With r²SCAN, we obtain for huanzalaite (WMgO$_{4}$) a stiffness matrix element C$_{44}$ of 76.7 GPa, a stiffness matrix element C$_{55}$ of 92.9 GPa, a stiffness matrix element C$_{66}$ of 43.8 GPa, a stiffness matrix element C$_{15}$ of 11.2 GPa, a stiffness matrix element C$_{25}$ of -4.3 GPa and a stiffness matrix element C$_{35}$ of 25.1 GPa.

With r²SCAN, we obtain for monoclinic U$_{2}$Cs$_{2}$O$_{7}$ (space group C2/m, #12) a stiffness matrix element C$_{44}$ of 12.2 GPa, a stiffness matrix element C$_{55}$ of 18.4 GPa, a stiffness matrix element C$_{66}$ of 17.8 GPa, a stiffness matrix element C$_{15}$ of 1.8 GPa, a stiffness matrix element C$_{25}$ of -3.4 GPa and a stiffness matrix element C$_{35}$ of 2.9 GPa.

With r²SCAN, we obtain for MgZnMn4S8 (space group I-4m2) (remark: elastically unstable) a stiffness matrix element C$_{11}$ of 127 GPa, a stiffness matrix element C$_{12}$ of 45.5 GPa, a stiffness matrix element C$_{13}$ of 61.7 GPa, a stiffness matrix element C$_{33}$ of 98.8 GPa, a stiffness matrix element C$_{44}$ of 38.3 GPa and a stiffness matrix element C$_{66}$ of -42.4 GPa.

Calculations on trigonal SnMnMgF$_{6}$ (space group P312, #149) with r2SCAN+U yield a stiffness matrix element C$_{11}$ of 114 GPa, a stiffness matrix element C$_{12}$ of 70.3 GPa, a stiffness matrix element C$_{13}$ of 57.2 GPa, a stiffness matrix element C$_{33}$ of 71.0 GPa, a stiffness matrix element C$_{44}$ of 30.9 GPa and a stiffness matrix element C$_{15}$ of 10.2 GPa.

With r²SCAN, we obtain for rhombohedral Ga$_{2}$Mg$_{3}$S$_{6}$ (space group R3, #146) a stiffness matrix element C$_{15}$ of 0.4 GPa.

Calculations on monoclinic NbS$_{3}$ (space group P2$_{1}$/m, #11) with r2SCAN+rVV10 yield a stiffness matrix element C$_{44}$ of 23.2 GPa, a stiffness matrix element C$_{55}$ of 9.7 GPa, a stiffness matrix element C$_{66}$ of 48.9 GPa, a stiffness matrix element C$_{15}$ of -0.3 GPa, a stiffness matrix element C$_{25}$ of -0.1 GPa and a stiffness matrix element C$_{35}$ of 0.4 GPa.

With r²SCAN, we obtain for BaSrAuO3 (space group C2/m) a stiffness matrix element C$_{44}$ of 23.5 GPa, a stiffness matrix element C$_{55}$ of 35.8 GPa, a stiffness matrix element C$_{66}$ of 50.8 GPa, a stiffness matrix element C$_{15}$ of 28.5 GPa, a stiffness matrix element C$_{25}$ of 12.8 GPa and a stiffness matrix element C$_{35}$ of 1.2 GPa.

Calculations on orthorhombic InMg$_{2}$ (space group Pmmn, #59) with r²SCAN yield a stiffness matrix element C$_{11}$ of 59.5 GPa, a stiffness matrix element C$_{12}$ of 30.5 GPa, a stiffness matrix element C$_{13}$ of 39.3 GPa, a stiffness matrix element C$_{22}$ of 81.4 GPa, a stiffness matrix element C$_{23}$ of 27.8 GPa and a stiffness matrix element C$_{33}$ of 79.0 GPa.

With r2SCAN+rVV10, we obtain for monoclinic C$_{4}$H$_{3}$KN$_{2}$O$_{4}$ (space group C2/c, #15) a stiffness matrix element C$_{46}$ of -2.5 GPa.

Calculations on tetragonal PtRh$_{2}$Ti (space group P4/mmm, #123) with r²SCAN yield a stiffness matrix element C$_{11}$ of 408 GPa, a stiffness matrix element C$_{12}$ of 178 GPa, a stiffness matrix element C$_{13}$ of 189 GPa, a stiffness matrix element C$_{33}$ of 403 GPa, a stiffness matrix element C$_{44}$ of 189 GPa and a stiffness matrix element C$_{66}$ of 181 GPa.

With r²SCAN, we obtain for orthorhombic RhYbB$_{4}$ (space group Pbam, #55) a stiffness matrix element C$_{44}$ of 138 GPa, a stiffness matrix element C$_{55}$ of 145 GPa and a stiffness matrix element C$_{66}$ of 202 GPa.

Calculations on hexagonal TaCuS$_{2}$ (space group P6$_{3}$mc, #186) with r²SCAN yield a stiffness matrix element C$_{11}$ of 215 GPa, a stiffness matrix element C$_{12}$ of 72.3 GPa, a stiffness matrix element C$_{13}$ of 94.8 GPa, a stiffness matrix element C$_{33}$ of 284 GPa and a stiffness matrix element C$_{44}$ of 57.2 GPa.